compound  symmetry  functional  result
HgZn3SeTe3  Amm2  HSE06  unit cell volume (16 atoms) 464.8 Å³; volume per atom 29.05 Å³
Mn2GeS4  I-42m  PBEsol  unit cell volume 287.9 Å³; number of atoms in the cell 14
orthorhombic strontium zirconium selenide  Pnma  r2SCANh  unit cell volume (Z = 4) 523.4 Å³
Zr3CN2  P-3m1  PBEsol  unit cell volume (Z = 1) 72.70 Å³; volume per atom 12.12 Å³
monoclinic Au1 Cs2 Cu1 O2  C2/m  PBEsol  unit cell volume 329.1 Å³; number of atoms in the cell 12; volume per atom 27.42 Å³
hexagonal magnesium telluride  P6_422  PBE  unit cell volume (6 atoms) 182.6 Å³
monoclinic Ca2 O8 Pb3  C2/m  r2SCAN  unit cell volume 396.7 Å³; number of atoms in the cell 26
tetragonal Cr2 Hf1 N1  P4/nmm  PBEsol  unit cell volume 93.00 Å³; number of atoms in the cell 8
Nb2Ag2Hg7Pb5S4  Pm  r2SCAN  unit cell volume (40 atoms) 985.2 Å³; volume per atom 24.63 Å³
monoclinic Al4 As1 Ga2 P5  Cm  PBEsol  unit cell volume (24 atoms) 497.8 Å³
Ca3SiGe5  R3  PBE  unit cell volume (hexagonal axes) 632.1 Å³; number of formula units Z 3
monoclinic C16H10HgN4S4  C2  PET-OMAD-S+D3(BJ) (machine-learned potential)  unit cell volume (70 atoms) 808.4 Å³
Mg3Au2In  Pmc21  PET-MAD-S 1.6 (machine-learned potential)  unit cell volume (Z = 2) 234.2 Å³
D03 Mg3La  -  PET-MAD-S 1.6 (machine-learned potential)  unit cell volume 417.3 Å³; number of atoms in the cell 16
cubic Ag1 Al12 Er4  Im-3m  r2SCAN  unit cell volume (34 atoms) 637.2 Å³
orthorhombic Fe3 Ga1 In2 Ir3 Ti3  Imm2  HSE06  unit cell volume 340.7 Å³; number of atoms in the cell 24